{"compound": "Ga2Sr2Zn", "space_group": "C2/m, No. 12", "method": "DFT (r2SCAN)", "remark": "metallic, and in good metals electrons carry most of the heat", "bulk over shear modulus": 1.63, "longitudinal sound speed [km/s]": 3.76, "transverse sound speed [km/s]": 2.19, "mean sound speed [km/s]": 2.42, "Debye temperature [K]": 243, "minimum lattice thermal conductivity [W/(m K)]": 0.51}
{"compound": "As4CdMgSi2", "space_group": "I-4, No. 82", "system": "Si on the Mg site", "method": "hybrid DFT (HSE06)", "transition level above valence band (+2/+1) [eV]": 1.03, "transition level below conduction band (+2/+1) [eV]": 0.86, "transition level above valence band (+1/0) [eV]": 1.24, "transition level below conduction band (+1/0) [eV]": 0.65}
{"compound": "CeCs4O4", "space_group": "C2/m, No. 12", "method": "r²SCAN+rVV10", "distance to the next valence band [eV]": 0.15}
{"compound": "USbBi", "space_group": "P4/nmm", "system": "+2.4% biaxial strain in the (001) plane", "method": "SCAN+rVV10", "density of states within about 0.4 eV of the Fermi level [states/eV per atom]": 2.283, "largest spin moment on one atom [μB]": 2.454}
{"compound": "Na2O6SeSi", "space_group": "R3, No. 146", "method": "r²SCAN+D3(BJ)", "lowest optical phonon at the zone centre (negative if imaginary) [cm⁻¹]": 211.5, "mean electronic relative permittivity": 3.049, "long-wavelength refractive index (mean over directions)": 1.746, "birefringence (extraordinary less ordinary index)": -0.201}
{"compound": "AlTa8", "space_group": "I4/mmm, No. 139", "system": "(001) biaxial strain, ε∥ = +1%, ε⊥ = 0", "method": "DFT-PBEsol", "lowest optical phonon at the zone centre (negative if imaginary) [cm⁻¹]": 58.83}
{"compound": "AlCu6Sr", "space_group": "Immm, No. 71", "method": "DFT (r2SCAN)", "bulk modulus [GPa]": 70}
{"compound": "zircon-type yttrium orthoarsenate", "space_group": "I41/amd, No. 141", "system": "temperature: 300", "method": "DFT (r2SCAN)", "lattice thermal conductivity in its best direction at 300 K by the Boltzmann equation in r2SCAN [W/(m K)]": 17.68, "mean lattice thermal conductivity with one isotope of each element at 300 K by the Boltzmann equation in r2SCAN [W/(m K)]": 13.30, "share of the heat-carrying phonons' scattering that is by four-phonon collisions at 300 K by the Boltzmann equation in r2SCAN [%]": 6.1, "free path beyond which half of the heat is carried at 300 K by the Boltzmann equation in r2SCAN [nm]": 35.5, "lattice thermal conductivity along a at 300 K by the Boltzmann equation in r2SCAN [W/(m K)]": 11.09, "lattice thermal conductivity along b at 300 K by the Boltzmann equation in r2SCAN [W/(m K)]": 11.09}
{"compound": "Be3ZnTe4", "space_group": "P-43m", "method": "r²SCAN+D3(BJ)-ATM", "volume [Å³ per atom]": 23.7}
{"compound": "Fe2Mg4Rh8TaZr", "space_group": "I4/mmm, No. 139", "method": "DFT (r2SCAN)", "net magnetic moment [μB per atom]": 0.57}
{"compound": "Ba6Cl2O12PtRu2", "space_group": "P-3m1, No. 164", "method": "DFT (r2SCAN)", "elastic constant (C11) [GPa]": 109, "elastic constant (C12) [GPa]": 37.1, "elastic constant (C13) [GPa]": 33.3, "elastic constant (C33) [GPa]": 109, "elastic constant (C44) [GPa]": 12.5, "elastic constant (C14) [GPa]": 1.5}
{"compound": "Ag7Au3Ga", "space_group": "P3m1, No. 156", "method": "DFT (r2SCAN)", "bulk modulus [GPa]": 102}
{"compound": "CN3V2W2", "space_group": "Pmm2, No. 25", "method": "HSE03", "volume [Å³ per atom]": 9.3}
{"compound": "BiHoPd", "space_group": "F-43m, No. 216", "system": "substitutional Sb on the Bi site, at the chemical potential limit most favorable to the defect", "method": "r²SCAN with HSE06 band edges", "formation energy with Fermi level in mid gap [eV]": 0.03}
{"compound": "La2Rh3Ru", "space_group": "P63/mmc, No. 194", "method": "DFT (r2SCAN)", "electrons per atom (filled shells, Rh 4d)": 8.2, "band centre from the Fermi level (filled shells, Rh 4d) [eV]": -2.43}
{"compound": "CaAg(010) contact on Cu2ZnSiS4(010)", "method": "r²SCAN+rVV10 with HSE06 band edges", "remark": "this method failed a lab check: a barrier's change between two metals on one substrate", "electron barrier [eV]": 0.414, "hole barrier [eV]": 2.29}
{"compound": "Cl5GdNa2", "space_group": "Pnma, No. 62", "method": "DFT (r2SCAN)", "rms displacement along one axis at 0 K (Na) [Å]": 0.090, "rms displacement along one axis at 0 K (Gd) [Å]": 0.038, "rms displacement along one axis at 0 K (Cl) [Å]": 0.064}
{"compound": "ZnBeTe2", "space_group": "Cm", "method": "r²SCAN+rVV10 and r²SCAN", "remark": "signs depend on the cell's orientation", "piezoelectric strain coefficient (d31) [pC/N]": 0.8, "piezoelectric strain coefficient (d32) [pC/N]": -0.4, "piezoelectric strain coefficient (d33) [pC/N]": -0.2, "piezoelectric strain coefficient (d35) [pC/N]": 0.3}
{"compound": "Ca2Cu4Ga2La", "space_group": "C2/m, No. 12", "method": "DFT (r2SCAN)", "nearest neighbours (Cu–Ga) [Å]": 2.48, "nearest neighbours (La–Cu) [Å]": 2.96, "nearest neighbours (Ca–Cu) [Å]": 2.97}
{"compound": "antiperovskite Mn3SnN", "space_group": "Pm-3m", "method": "DFT (r2SCAN)", "field gradient Vzz (N) [×10²¹ V/m²]": 0.84, "field gradient's asymmetry (N)": 0.00, "quadrupole coupling size (N) [MHz]": 0.417, "highest NQR line (N) [MHz]": 0.313}
{"compound": "tungstia (WO3)", "space_group": "Pbcm, No. 57", "method": "r²SCAN with spin–orbit coupling", "undoped conductivity over relaxation time (a, 900 K) [×10¹⁸ per Ω m s]": 0.00012, "undoped conductivity over relaxation time (b, 900 K) [×10¹⁸ per Ω m s]": 0.00095, "undoped conductivity over relaxation time (c, 900 K) [×10¹⁸ per Ω m s]": 0.0014}
{"compound": "silver gallium disulfide (AgGaS2)", "space_group": "Pna21, No. 33", "system": "vacant Ga site", "method": "r²SCAN with HSE06 band edges", "remark": "further charges may be stable", "zero phonon line (hole capture at charge 0) [eV]": 1.19, "relaxation energy (hole capture at charge 0) [eV]": 0.82}
{"compound": "UHO", "space_group": "F-43m", "method": "DFT (r2SCAN)", "unscreened plasma energy of free electrons [eV]": 1.31, "lowest plasmon [eV]": 14.53, "sunlight absorbed by an opaque piece [%]": 67, "daylight through a 10 nm film [%]": 60, "mean interband ε2 from 800 to 2500 nm": 15}
{"compound": "Sc6Sn2P", "space_group": "P-62m", "method": "DFT (r2SCAN)", "mean Bader basin volume (Sc) [Å³]": 14.3, "mean Bader basin volume (Sn) [Å³]": 39.8, "mean Bader basin volume (P) [Å³]": 31.2}
{"compound": "HfB12(100) on top of AgTcO4(001)", "method": "r²SCAN+rVV10", "remark": "this method failed a lab check: work of separation", "work of separation [J/m²]": 2.59}
{"compound": "GaGeNSr2", "space_group": "P21/m, No. 11", "system": "for T = 600 K", "method": "DFT (r2SCAN)", "lattice thermal conductivity within one 100 nm grain (a) [W/(m K)]": 1.3, "lattice thermal conductivity within one 100 nm grain (b) [W/(m K)]": 2.2, "lattice thermal conductivity within one 100 nm grain (c) [W/(m K)]": 0.95}
{"compound": "AsNpTe", "space_group": "P4/nmm, No. 129", "system": "+2% [001] uniaxial strain", "method": "hybrid DFT (HSE06)", "net magnetic moment [μB per atom]": 1.16}
{"compound": "melt-quenched amorphous Si-Ca-O-N (cation ratio Si:Ca = 76:24, N/(N+O) = 0.18)", "method": "r²SCAN+rVV10", "remark": "a learned potential made the glass; this method failed its lab check; its conductivities tend to be low", "Allen-Feldman thermal conductivity (100 K) [W/(m K)]": 0.441, "Allen-Feldman thermal conductivity (150 K) [W/(m K)]": 0.620, "Allen-Feldman thermal conductivity (200 K) [W/(m K)]": 0.744, "Allen-Feldman thermal conductivity (250 K) [W/(m K)]": 0.834, "Allen-Feldman thermal conductivity (400 K) [W/(m K)]": 0.991, "Allen-Feldman thermal conductivity (500 K) [W/(m K)]": 1.05}
{"compound": "calcium iridate (CaIrO3)", "space_group": "P6322, No. 182", "system": "substitutional Cr on the Ir site, 1 of 6 replaced", "method": "DFT (r2SCAN)", "substitution energy [eV]": -4.41}
{"compound": "beta-trigermanium tetranitride", "space_group": "P63/m, No. 176", "method": "DD-r²SCANH", "calculated smallest direct gap [eV]": 4.385}
{"compound": "C4H10CuIN2", "space_group": "C2/m, No. 12", "system": "hole carriers", "method": "r²SCAN with spin–orbit coupling", "Seebeck coefficient at 900 K (doping 1e+18 per cm³) [μV/K]": 735, "Seebeck coefficient at 900 K (doping 1e+19 per cm³) [μV/K]": 536, "Seebeck coefficient at 900 K (doping 1e+20 per cm³) [μV/K]": 337, "Seebeck coefficient at 900 K (doping 1e+21 per cm³) [μV/K]": 129}
{"compound": "Fr2Pt3S4", "space_group": "Fmmm", "method": "r²SCAN+rVV10", "calculated least direct gap [eV]": 1.90, "calculated band gap with spin-orbit coupling [eV]": 1.78, "calculated least direct gap with spin-orbit coupling [eV]": 1.87}